DFT results

[r²SCAN + SOC] magnesium tin nitride in I-42d, holes: highest power factor normalised by the relaxation time at 300 K = 28 ×10¹⁰ W/(m K² s), highest power factor normalised by the relaxation time at 600 K = 66 ×10¹⁰ W/(m K² s), highest power factor normalised by the relaxation time at 900 K = 90 ×10¹⁰ W/(m K² s)
[HSE06 + SOC] Ge2Sb2Se5 in P-3m1, holes: highest power factor normalised by the relaxation time at 300 K = 6.7 ×10¹⁰ W/(m K² s), highest power factor normalised by the relaxation time at 600 K = 6.3 ×10¹⁰ W/(m K² s), highest power factor normalised by the relaxation time at 900 K = 4.6 ×10¹⁰ W/(m K² s)
[r²SCAN + SOC] Tl4GeS4 in Cc, n-type carriers: highest power factor normalised by the relaxation time at 300 K = 11 ×10¹⁰ W/(m K² s), highest power factor normalised by the relaxation time at 600 K = 22 ×10¹⁰ W/(m K² s), highest power factor normalised by the relaxation time at 900 K = 26 ×10¹⁰ W/(m K² s)
[r²SCAN + SOC] ordered ZnTe0.2Se0.8 in I-4m2, holes: maximum PF/τ at 300 K with a Seebeck coefficient of at least 100 μV/K in magnitude = 4.8 ×10¹⁰ W/(m K² s)
[r²SCAN + SOC] calcium yttrium aluminate in I4mm, holes: highest power factor normalised by the relaxation time at 300 K = 9.9 ×10¹⁰ W/(m K² s), highest power factor normalised by the relaxation time at 600 K = 26 ×10¹⁰ W/(m K² s), highest power factor normalised by the relaxation time at 900 K = 48 ×10¹⁰ W/(m K² s)
[HSE06] HoBi2O4Cl in P4/mmm, holes: highest power factor normalised by the relaxation time at 300 K = 10 ×10¹⁰ W/(m K² s), highest power factor normalised by the relaxation time at 600 K = 32 ×10¹⁰ W/(m K² s), highest power factor normalised by the relaxation time at 900 K = 49 ×10¹⁰ W/(m K² s)
[HSE06 + SOC] NaPdPS4 in I4/mcm, holes: highest power factor normalised by the relaxation time at 300 K = 4.9 ×10¹⁰ W/(m K² s), highest power factor normalised by the relaxation time at 600 K = 15 ×10¹⁰ W/(m K² s), highest power factor normalised by the relaxation time at 900 K = 25 ×10¹⁰ W/(m K² s)
[r²SCAN + SOC] scandium orthotantalate in P2_1/c, n-type carriers: highest power factor normalised by the relaxation time at 300 K = 8.6 ×10¹⁰ W/(m K² s), highest power factor normalised by the relaxation time at 600 K = 21 ×10¹⁰ W/(m K² s), highest power factor normalised by the relaxation time at 900 K = 32 ×10¹⁰ W/(m K² s)